First-principles data

[CAM-B3LYP] BaMn2As2 (space group I4/mmm), on the r2SCAN structure: calculated smallest valence-to-conduction band separation at the same k-point = 3.87 eV
[HSE06] KInNbCl6 (space group P-31c): calculated smallest valence-to-conduction band separation at the same k-point = 1.30 eV
[HSE06] PbAg3Li3Br8 (space group R3m): calculated smallest valence-to-conduction band separation at the same k-point = 3.31 eV
[HSE06] C10H14Cl6N4Sn (space group P-1): calculated smallest valence-to-conduction band separation at the same k-point = 3.52 eV, bandgap calculated with spin–orbit coupling (SOC) = 3.49 eV, calculated SOC-corrected minimum direct gap = 3.53 eV